We ran PET-MAD-S 1.6 (machine-learned potential) on AlGa₃As₄ (Cm, no. 8) and found that its cell volume is 365.9 Å³, its number of formula units Z is 2 and its volume per atom is 22.87 Å³. When AlAu (Pm3̄m, no. 221) is calculated with MS1, the cell volume (Z = 1) is 31.66 Å³. We ran HSE03 on Sn₂ScY (Pm, no. 6) and found that its cell volume is 102.6 Å³ and its number of atoms in the cell is 4. We ran GGA-PBEsol on 2H-CuAlO2 (P63/mmc) and found that its cell volume is 79.42 Å³ and its number of atoms in the cell is 8. We ran r2SCAN+rVV10 on TmNa₃Br₆ (C2, no. 5) and found that its cell volume is 591.8 Å³ and its number of atoms in the cell is 20. When NaZnIrH6 (F-43m) is calculated with r²SCAN, the cell volume is 301.4 Å³ and the number of formula units Z is 4. We ran GGA-PBEsol on Cu₂Rh (P3̄m1, no. 164) and found that its cell volume (3 atoms) is 36.78 Å³. When Rh (R-3m) is calculated with r2SCAN+D3(BJ), the cell volume (hexagonal axes) is 122.2 Å³, the number of atoms in the cell is 9 and the volume per atom is 13.58 Å³. We ran GGA-PBEsol on AgRh₂Ge (P4/mmm, no. 123) and found that its cell volume is 57.41 Å³ and its number of atoms in the cell is 4. When sphalerite-type cadmium(II) telluride is calculated with Stillinger-Weber (force field), the cell volume is 271.8 Å³ and the number of atoms in the cell is 8. When stannite Cu2CdSiTe4 (I-42m) is calculated with GGA-PBEsol, the cell volume (16 atoms) is 439.1 Å³ and the volume per atom is 27.45 Å³. We ran GGA-PBEsol on CsClF₆ (R3̄m, no. 166) (remark: doubtful: two programs disagree under PBEsol) and found that its cell volume (hexagonal axes, 24 atoms) is 439.7 Å³. When barium metatantalate (BaTa₂O₆) (P3̄1m, no. 162) is calculated with r²SCAN, the cell volume is 141.0 Å³, the number of atoms in the cell is 9 and the volume per atom is 15.67 Å³. We ran r²SCAN on La5Cu4GaAl15 (I4mm) and found that its cell volume is 989.0 Å³, its number of atoms in the cell is 50 and its volume per atom is 19.78 Å³. When PbHg₄Li₅Sb₃ (P4̄3m, no. 215) is calculated with r2SCAN+rVV10, the cell volume is 306.0 Å³ and the number of formula units Z is 1. When chalcopyrite silver aluminum diselenide is calculated with r2SCAN+rVV10, the cell volume is 388.3 Å³ and the number of atoms in the cell is 16. We ran MACE-MPA-0 (machine-learned potential) on Ga₄InN₅ (I4̄, no. 82) and found that its cell volume is 248.2 Å³ and its number of formula units Z is 2. We ran r2SCAN+rVV10 on Na₆O₉S₂ (Fm3̄m, no. 225) and found that its cell volume is 877.9 Å³ and its number of atoms in the cell is 68. We ran GGA-PBEsol on CsIF (I4/mmm, no. 139) and found that its cell volume is 398.9 Å³, its number of formula units Z is 4 and its volume per atom is 33.24 Å³. When α-elemental bismuth is calculated with PET-OMat-S (machine-learned potential), the cell volume (hexagonal axes) is 219.9 Å³ and the number of atoms in the cell is 6. When RuLi₃O₄ (P2/c, no. 13) is calculated with r²SCAN, the cell volume (Z = 2) is 141.9 Å³. When GaV₃N (Cmcm, no. 63) is calculated with GGA-PBEsol, the cell volume (20 atoms) is 231.6 Å³ and the volume per atom is 11.58 Å³. We ran r²SCAN on Cd₂AgBa (Cmcm, no. 63) and found that its cell volume (16 atoms) is 440.5 Å³. When Li4ON2 (Imm2) is calculated with r²SCAN, the cell volume is 261.5 Å³ and the number of atoms in the cell is 28.